Computed values

- Zr₂Co₂FeNi (space group C2/m, No. 12): PBEsol+DMFT Sommerfeld coefficient γ 48.720 mJ/(mol K²)
- NdMgNi₄ (space group F-43m, No. 216): r2SCAN meta-GGA convex hull distance ΔE_hull 0.0 meV atom⁻¹, density of states at the Fermi level 0.56 per eV per atom, bare Sommerfeld coefficient 7.98 mJ/(mol K²), volumetric mass density 7.71 g/cm3, total magnetic moment without the 4f contribution 0.65 μB per formula unit
- Ba₃AlS₄Cl (space group Pnma, No. 62): r²SCAN+rVV10 heat capacity at constant volume (50 K) 81.0 J/(mol K), heat capacity at constant volume (100 K) 144.9 J/(mol K), heat capacity at constant volume (200 K) 190.8 J/(mol K), heat capacity at constant volume (298 K) 207.0 J/(mol K), heat capacity at constant volume (600 K) 219.6 J/(mol K), heat capacity at constant volume (1000 K) 222.3 J/(mol K)
- Rh₂FeSi (space group Cmcm, No. 63): r2SCAN meta-GGA convex hull distance ΔE_hull 76 meV atom⁻¹, atomisation energy per atom 5.59 eV/atom, density of states at the Fermi level 0.45 per eV per atom, bare Sommerfeld coefficient 4.24 mJ/(mol K²), volumetric mass density 9.09 g/cm3